According to HSEsol, ordered Mg0.4Hg0.2Zn0.4Te (space group No. 119) has a computed smallest direct gap of 1.710 eV.
At the r2SCAN with HSE06 band edges level, Br at the S position in BiRhS (space group No. 198) (under the most favorable growth conditions for the defect) (remark: further charges may be stable) shows an E_form at the VBM (q = +1) of 0.36 eV and an E_form at the VBM (q = 0) of 1.29 eV.
At the r2SCAN+U level, CaMnTeO6 (space group No. 163) shows a computed energy gap of 3.02 eV.
At the PET-OMat-S (machine-learned potential) level, Be3ZnSe4 (space group No. 215) shows a wavenumber of the lowest-lying optical phonon at the Brillouin zone centre (negative if imaginary) of 99.63 cm⁻¹.